Calculated properties

Within r2SCAN+SOC, holes in Zn2InAsO6 in C2/c is found to have a Seebeck coefficient S at T = 900 K and doping concentration 1e+18 cm⁻³ of 896 μV/K, a Seebeck coefficient S at T = 900 K and doping concentration 1e+19 cm⁻³ of 698 μV/K, a Seebeck coefficient S at T = 900 K and doping concentration 1e+20 cm⁻³ of 499 μV/K and a Seebeck coefficient S at T = 900 K and doping concentration 1e+21 cm⁻³ of 303 μV/K.
Within PET-MAD-S 1.6 (machine-learned potential), a neutral Ir vacancy (site 2 of 3) in Ca2Ir4ZnGa3 in P-4m2 (40-atom cell, from the pure elements) is found to have an energy of formation of 1.03 eV.
potassium disulfate (K2S2O7) in C2/c, monoclinic was studied in r2SCAN, where its electron effective mass along an axis tilted 2 degrees from [101] equals 0.48 m₀, its electron effective mass along b equals 0.66 m₀ and its electron effective mass along an axis tilted 27 degrees from [10−1] equals 0.68 m₀.
Within LDA, In3Al6BC2 in C2/m, monoclinic (remark: doubtful: it includes the strain energy of another functional's geometry) is found to have a ΔEf of 0.06 eV per atom.
Within r2SCAN, a random alloy of Ir0.5Rh0.5Si in Pnma is found to have a ΔEf of -0.80 eV per atom.
W12SiB6 in Im-3, cubic was studied in r2SCAN, where its optical absorption per unit volume of a small spherical particle in water between 400 and 700 nm equals 10 μm²/μm³ and its optical absorption per unit volume of a small spherical particle in water between 700 and 1350 nm equals 4.1 μm²/μm³.
Within r2SCAN+rVV10, the (001) surface of RaThSbS in P4/nmm is found to have a γ_surf of 0.38 J m⁻².
Within r2SCAN, CsNa2VO4 in I-42m, tetragonal is found to have an EFG tensor eigenvalue Vzz for Cs of -2.96 ×10²¹ V/m², an EFG asymmetry parameter η at the Cs site of 0.00, a magnitude of CQ(Cs) of 0.245 MHz, a highest nuclear quadrupole resonance frequency of cesium of 0.053 MHz, an EFG tensor eigenvalue Vzz for Na of 1.60 ×10²¹ V/m² and an EFG asymmetry parameter η at the Na site of 0.00.
Nd5O4(TeO3)2Cl3 in C2/m, monoclinic was studied in r2SCAN+rVV10, where its bulk modulus B0 equals 66 GPa.
Within r2SCAN+rVV10, cubic YB12(100)/L12 ScRh3(100), coincidence cell 2 is found to have a work of separation W_sep of 6.10 J m⁻², a shortest distance across the interface of 2.06 Å and a Φ(YB12) − Φ(ScRh3) of 0.455 eV.
Within r2SCAN, Cu2Cr3GeS8 in R-3m, rhombohedral is found to have an ω_max of 385 cm-1, a ⟨ωph⟩ of 237 cm-1, a Debye temperature from the mean phonon frequency of 454 K, a max. phononic bandgap width of 13 cm-1, a zero-point energy (ZPE) of 44.1 meV per atom and a mass-specific isochoric heat capacity at 298 K of 0.506 J g⁻¹ K⁻¹.
NbRu4Al3 in P4/mmm was studied in PBEsol+DMFT, where its maximum long-time d-shell magnetic moment in the paramagnetic phase equals 0.060 Bohr magnetons, its instantaneous d-shell moment (maximum over sites) equals 1.653 Bohr magnetons and its QP mass enhancement equals 1.141.
Pd14AuSn in Amm2, orthorhombic was studied in r2SCAN, where its partial DOS of Pd 4d states at EF per eV and Pd atom equals 1.24, its partial DOS of Au 5d states at EF per eV and Au atom equals 0.18, its partial DOS of Sn 5s states at EF per eV and Sn atom equals 0.12 and its partial DOS of Sn 5p states at EF per eV and Sn atom equals 0.26.
La6As5Se in C2/m, monoclinic was studied in r2SCAN+rVV10, where its bulk modulus B0 equals 73 GPa.
Pd7Ge2Sb in I4/mmm, tetragonal was studied in r2SCAN, where its EFG tensor eigenvalue Vzz for Ge equals -1.39 ×10²¹ V/m², its EFG asymmetry parameter η at the Ge site equals 0.00, its magnitude of CQ(Ge) equals 6.58 MHz, its highest nuclear quadrupole resonance frequency of germanium equals 1.10 MHz, its EFG tensor eigenvalue Vzz for Sb equals 0.62 ×10²¹ V/m² and its EFG asymmetry parameter η at the Sb site equals 0.00.
Within r2SCAN+rVV10, C8H11FeO5 in P21/m, monoclinic is found to have a net magnetic moment μ of 0.00 Bohr magnetons per atom.
In the lab, HfO2 (monoclinic, P21/c) shows a band gap of 5.7 eV. t-hafnia was studied in PBEsol, where its calculated largest gap near EF equals 4.584 eV and its calculated ε(lowest unoccupied) − ε(highest occupied) equals 4.584 eV.
Within r2SCAN+SOC, SrAg4Sb2 in R-3m, rhombohedral (remark: The undoped crystal's own electrons and holes change the coefficient by 10 μV/K or more up to 10²¹ per cm³ at 300 K, up to 10²¹ at 600 K and up to 10²¹ at 900 K, and the second set's often at heavier doping and lower temperature too. Those values, of which some even have their sign reversed, hang on the overlap, and on giving electrons and holes the same relaxation time. r2SCAN can close a real gap. HSE06 gives these bands no gap) is found to have an intrinsic carrier concentration ni at T = 300 K of 4.9e+20 cm⁻³, an intrinsic carrier concentration ni at T = 600 K of 5.1e+20 cm⁻³ and an intrinsic carrier concentration ni at T = 900 K of 5.5e+20 cm⁻³.
Within r2SCAN+rVV10 with HSE06 band edges, Fm-3m Na2S(110) on Fm-3m Na2Se(110), fit 3 is found to have a VBM of Na2S relative to Na2Se of -0.527 eV and a CBM of Na2S relative to Na2Se of 0.112 eV.
Within LAK, AcAs in Fm-3m, cubic is found to have a calculated Eg of 0.62 eV.
Within r2SCAN, CdHfSiO5 in C2/c, monoclinic is found to have a number of electrons in occupied 4d states per Cd atom of 9.9, a band center ε_4d − E_VBM of occupied Cd states of -6.35 eV, a number of electrons in occupied 5d states per Hf atom of 1.7, a band center ε_5d − E_VBM of occupied Hf states of -3.16 eV, a number of electrons in occupied 3p states per Si atom of 0.9 and a band center ε_3p − E_VBM of occupied Si states of -3.86 eV.
Within r2SCAN, SrFeZr2N4 in Cmcm, orthorhombic is found to have an avg. Bader charge (Sr) of 1.47 e, an avg. Bader charge (Fe) of 1.10 e, an avg. Bader charge (Zr) of 2.22 e and an avg. Bader charge (N) of -1.75 e.
cubic LaSe(100)/cubic GeTe(100), coincidence cell 2 was studied in r2SCAN+rVV10, where its shortest distance across the interface equals 3.12 Å and its interface dipole equals -1.60 eV.
Rb2NiAuO4 in Cm, monoclinic was studied in r2SCAN+U, where its bulk-to-shear modulus ratio equals 2.32, its vl equals 3.34 km s⁻¹, its transverse elastic wave velocity vt equals 1.75 km s⁻¹, its mean sound velocity vm equals 1.95 km s⁻¹, its Debye temperature TD equals 212 K and its minimum lattice thermal conductivity κ_min equals 0.50 W/m-K.
AuPSe4 in P-1, triclinic was studied in r2SCAN+rVV10, where its hole effective mass mh* at 14° from the b* axis equals 1.0 m₀, its effective hole mass 17° away from the [10−1] direction equals 1.6 m₀ and its effective hole mass along a direction 26° from the a axis equals 3.0 m₀.
Ga2GeTe4 in I-4, tetragonal was studied in r2SCAN and r2SCAN+rVV10, where its static relative permittivity equals 16.1.
MgY3GaSi in I4/mmm, tetragonal was studied in r2SCAN, where its ΔEf equals -0.44 eV per atom.
Within r2SCAN, the (011) surface of yttrium oxytungstate (Y2WO6) in P212121, orthorhombic (outermost layer a half layer of O, subsurface a half layer of O and WO) is found to have a γ_surf of 1.33 J m⁻².
CaCuAg in P21/c, monoclinic was studied in r2SCAN, where its elastic stiffness C11 equals 88.9 GPa, its elastic stiffness C12 equals 42.8 GPa, its elastic stiffness C13 equals 57.1 GPa, its elastic stiffness C22 equals 82.6 GPa, its elastic stiffness C23 equals 43.1 GPa and its elastic stiffness C33 equals 80.4 GPa.
Within r2SCAN, Lu2SiO5 in P21/c is found to have a ΔEf of -3.60 eV per atom.
Within r2SCAN+U, Ba2AlMoO6 in I4/mmm, tetragonal is found to have an energy above the hull (EAH) of 59 meV per atom and a volumetric mass density of 6.54 g/cc.
YPd2Al3 in P6/mmm (+1.5% biaxial strain in the (10-10) plane) was studied in HSE06, where its lowest q = 0 optical phonon frequency ν_opt (minus sign if imaginary) equals 121.2 cm-1.